Computed values

Compound; Space group; Functional; Result
Sc3NiPd2Ga3; P-62m; DFT-r2SCAN; "Vzz(Ga) 3.29 ×10²¹ V/m²; quadrupole asymmetry parameter for gallium 0.74; unsigned quadrupole coupling constant (QCC) of Ga 13.6 MHz; frequency of the uppermost Ga NQR line 7.39 MHz"
V7Fe; I4/mmm; DFT-r2SCAN; "Vzz(Fe) 1.20 ×10²¹ V/m²; quadrupole asymmetry parameter for iron 0.00"
SnZnAg; C2/m, no. 12; DFT-r2SCAN; "Vzz(Ag) -4.50 ×10²¹ V/m²; quadrupole asymmetry parameter for silver 0.99; Vzz(Zn) 1.02 ×10²¹ V/m²; quadrupole asymmetry parameter for zinc 0.53; unsigned quadrupole coupling constant (QCC) of Zn 3.00 MHz; frequency of the uppermost Zn NQR line 0.858 MHz"
Pd3RhSb2; C2/m, no. 12; DFT-r2SCAN; "Vzz(Rh) -5.76 ×10²¹ V/m²; quadrupole asymmetry parameter for rhodium 0.31; Vzz(Sb) -10.7 ×10²¹ V/m²; quadrupole asymmetry parameter for antimony 0.96; unsigned quadrupole coupling constant (QCC) of Sb 141 MHz; frequency of the uppermost Sb NQR line 37.6 MHz"
Sc8C3NS4; R-3m, no. 166; DFT-r2SCAN; "Vzz(C) 0.21 ×10²¹ V/m²; quadrupole asymmetry parameter for carbon 0.40; Vzz(N) 0.09 ×10²¹ V/m²; quadrupole asymmetry parameter for nitrogen 0.00; unsigned quadrupole coupling constant (QCC) of N 0.042 MHz; frequency of the uppermost N NQR line 0.032 MHz"
HfY2N3; I4/mmm, no. 139; DFT-r2SCAN; "Vzz(Y) 3.83 ×10²¹ V/m²; quadrupole asymmetry parameter for yttrium 0.00; Vzz(Hf) -28.1 ×10²¹ V/m²; quadrupole asymmetry parameter for hafnium 0.00; unsigned quadrupole coupling constant (QCC) of Hf 2290 MHz; frequency of the uppermost Hf NQR line 491 MHz"
CoAgTe2; R-3m, no. 166; r2SCAN+rVV10; "Vzz(Te) 6.81 ×10²¹ V/m²; quadrupole asymmetry parameter for tellurium 0.00"
Al2PtIr; P4/mmm, no. 123; DFT-r2SCAN; "Vzz(Al) 0.20 ×10²¹ V/m²; quadrupole asymmetry parameter for aluminum 0.00; unsigned quadrupole coupling constant (QCC) of Al 0.719 MHz; frequency of the uppermost Al NQR line 0.216 MHz"
AuPt2Sc; I4/mmm, no. 139; DFT-r2SCAN; "Vzz(Sc) -2.18 ×10²¹ V/m²; quadrupole asymmetry parameter for scandium 0.00; unsigned quadrupole coupling constant (QCC) of Sc 11.6 MHz; frequency of the uppermost Sc NQR line 2.49 MHz"
Ba4Sb2O9; P63/m, no. 176; DFT-r2SCAN; "Vzz(Sb) 8.41 ×10²¹ V/m²; quadrupole asymmetry parameter for antimony 0.00; unsigned quadrupole coupling constant (QCC) of Sb 110 MHz; frequency of the uppermost Sb NQR line 33.1 MHz"
Ir3Ga; Imm2; DFT-r2SCAN; "Vzz(Ga) 4.09 ×10²¹ V/m²; quadrupole asymmetry parameter for gallium 0.69; unsigned quadrupole coupling constant (QCC) of Ga 16.9 MHz; frequency of the uppermost Ga NQR line 9.09 MHz"
Ba4InNb3O12; Im-3m; DFT-r2SCAN; "Vzz(Ba) 0.78 ×10²¹ V/m²; quadrupole asymmetry parameter for barium 0.00; unsigned quadrupole coupling constant (QCC) of Ba 4.43 MHz; frequency of the uppermost Ba NQR line 2.22 MHz; Vzz(In) 0.00 ×10²¹ V/m²; Vzz(Nb) -5.21 ×10²¹ V/m²"
Ca3PBr3; I4132, no. 214; r2SCAN+rVV10; "Vzz(Ca) 1.60 ×10²¹ V/m²; quadrupole asymmetry parameter for calcium 0.68; unsigned quadrupole coupling constant (QCC) of Ca 1.58 MHz; frequency of the uppermost Ca NQR line 0.321 MHz; Vzz(P) 0.31 ×10²¹ V/m²; quadrupole asymmetry parameter for phosphorus 0.00"
Rb4Mg3VF12; Im-3m; r2SCAN+U; "Vzz(Rb) 0.90 ×10²¹ V/m²; quadrupole asymmetry parameter for rubidium 0.00; unsigned quadrupole coupling constant (QCC) of Rb 2.90 MHz; frequency of the uppermost Rb NQR line 1.45 MHz; Vzz(Mg) -0.47 ×10²¹ V/m²; quadrupole asymmetry parameter for magnesium 0.00"
BiSbTe3; R3m, no. 160; r2SCAN+rVV10; "Vzz(Bi) 4.15 ×10²¹ V/m²; quadrupole asymmetry parameter for bismuth 0.00; unsigned quadrupole coupling constant (QCC) of Bi 42.4 MHz; frequency of the uppermost Bi NQR line 7.06 MHz; Vzz(Sb) 0.33 ×10²¹ V/m²; quadrupole asymmetry parameter for antimony 0.00"
Fe5La2Si4; Fmmm, no. 69; DFT-r2SCAN; "Vzz(La) 10.2 ×10²¹ V/m²; quadrupole asymmetry parameter for lanthanum 0.41; unsigned quadrupole coupling constant (QCC) of La 50.8 MHz; frequency of the uppermost La NQR line 10.7 MHz; Vzz(Si) 4.05 ×10²¹ V/m²; quadrupole asymmetry parameter for silicon 0.62"
Ba2K2O3; C2/m, no. 12; r2SCAN+rVV10; "Vzz(K) -3.86 ×10²¹ V/m²; quadrupole asymmetry parameter for potassium 0.02; unsigned quadrupole coupling constant (QCC) of K 5.62 MHz; frequency of the uppermost K NQR line 2.81 MHz; Vzz(Ba) 23.9 ×10²¹ V/m²; quadrupole asymmetry parameter for barium 0.14"
SnSr3Br8; C222, no. 21; r2SCAN+rVV10; "Vzz(Sn) 1.06 ×10²¹ V/m²; quadrupole asymmetry parameter for tin 0.23"
AlFe3Ta2; P63/mmc, no. 194; DFT-r2SCAN; "Vzz(Al) -1.50 ×10²¹ V/m²; quadrupole asymmetry parameter for aluminum 0.00; unsigned quadrupole coupling constant (QCC) of Al 5.31 MHz; frequency of the uppermost Al NQR line 1.59 MHz"
BiGaCrO5; C2/c; r2SCAN+U; "Vzz(Bi) 32.5 ×10²¹ V/m²; quadrupole asymmetry parameter for bismuth 0.42; unsigned quadrupole coupling constant (QCC) of Bi 332 MHz; frequency of the uppermost Bi NQR line 54.5 MHz; Vzz(Ga) 3.39 ×10²¹ V/m²; quadrupole asymmetry parameter for gallium 0.19"
Rh2CoSe4; C2/m, no. 12; DFT-r2SCAN; "Vzz(Co) 3.75 ×10²¹ V/m²; quadrupole asymmetry parameter for cobalt 0.06; unsigned quadrupole coupling constant (QCC) of Co 38.0 MHz; frequency of the uppermost Co NQR line 8.15 MHz; Vzz(Rh) 3.74 ×10²¹ V/m²; quadrupole asymmetry parameter for rhodium 0.40"
tetragonal Rb2TeBr6; -; r2SCAN+rVV10; "Vzz(Rb) -0.92 ×10²¹ V/m²; quadrupole asymmetry parameter for rubidium 0.00; unsigned quadrupole coupling constant (QCC) of Rb 2.98 MHz; frequency of the uppermost Rb NQR line 1.49 MHz; Vzz(Te) 1.11 ×10²¹ V/m²; quadrupole asymmetry parameter for tellurium 0.00"
Rh4La2Sb3As; P-4m2, no. 115; DFT-r2SCAN; "Vzz(La) -1.31 ×10²¹ V/m²; quadrupole asymmetry parameter for lanthanum 0.33; unsigned quadrupole coupling constant (QCC) of La 6.52 MHz; frequency of the uppermost La NQR line 1.38 MHz; Vzz(As) -8.76 ×10²¹ V/m²; quadrupole asymmetry parameter for arsenic 0.00"
CuFeAlSe4; P4122; DFT-r2SCAN; "Vzz(Cu) 1.12 ×10²¹ V/m²; quadrupole asymmetry parameter for copper 0.71; unsigned quadrupole coupling constant (QCC) of Cu 5.96 MHz; frequency of the uppermost Cu NQR line 3.22 MHz; Vzz(Fe) 12.2 ×10²¹ V/m²; quadrupole asymmetry parameter for iron 0.64"
Zr3O; P6322, no. 182; DFT-r2SCAN; "Vzz(Zr) 3.13 ×10²¹ V/m²; quadrupole asymmetry parameter for zirconium 0.82; unsigned quadrupole coupling constant (QCC) of Zr 13.3 MHz; frequency of the uppermost Zr NQR line 3.63 MHz; Vzz(O) -0.55 ×10²¹ V/m²; quadrupole asymmetry parameter for oxygen 0.00"
Ni7AlAs2; I4/mmm; DFT-r2SCAN; "Vzz(Al) -0.66 ×10²¹ V/m²; quadrupole asymmetry parameter for aluminum 0.00; unsigned quadrupole coupling constant (QCC) of Al 2.36 MHz; frequency of the uppermost Al NQR line 0.707 MHz; Vzz(As) -0.33 ×10²¹ V/m²; quadrupole asymmetry parameter for arsenic 0.00"
GaNiIO6; P-31c, no. 163; DFT-r2SCAN; "Vzz(O) 13.8 ×10²¹ V/m²; quadrupole asymmetry parameter for oxygen 0.86; unsigned quadrupole coupling constant (QCC) of O 8.53 MHz; frequency of the uppermost O NQR line 2.31 MHz"
Ga3In3ZnGe2; P-62m, no. 189; DFT-r2SCAN; "Vzz(Zn) -0.33 ×10²¹ V/m²; quadrupole asymmetry parameter for zinc 0.00; unsigned quadrupole coupling constant (QCC) of Zn 0.973 MHz; frequency of the uppermost Zn NQR line 0.292 MHz; Vzz(In) 2.85 ×10²¹ V/m²; quadrupole asymmetry parameter for indium 0.82"
Sc2La2Si2N; I4/mmm, no. 139; DFT-r2SCAN; "Vzz(La) -1.12 ×10²¹ V/m²; quadrupole asymmetry parameter for lanthanum 0.00; unsigned quadrupole coupling constant (QCC) of La 5.58 MHz; frequency of the uppermost La NQR line 1.20 MHz; Vzz(Sc) -7.87 ×10²¹ V/m²; quadrupole asymmetry parameter for scandium 0.13"
Ni6GeSb; Pmm2, no. 25; DFT-r2SCAN; "Vzz(Ge) 1.29 ×10²¹ V/m²; quadrupole asymmetry parameter for germanium 0.54; unsigned quadrupole coupling constant (QCC) of Ge 6.11 MHz; frequency of the uppermost Ge NQR line 0.995 MHz; Vzz(Sb) 1.18 ×10²¹ V/m²; quadrupole asymmetry parameter for antimony 0.65"
C16H14Cu2I2N4S2; P21/c; r2SCAN+rVV10; "Vzz(Cu) 8.29 ×10²¹ V/m²; quadrupole asymmetry parameter for copper 0.85; unsigned quadrupole coupling constant (QCC) of Cu 44.1 MHz; frequency of the uppermost Cu NQR line 24.6 MHz; Vzz(S) -20.9 ×10²¹ V/m²; quadrupole asymmetry parameter for sulfur 0.85"
IrTe2; Pa-3; DFT-r2SCAN; "Vzz(Te) 4.29 ×10²¹ V/m²; quadrupole asymmetry parameter for tellurium 0.00"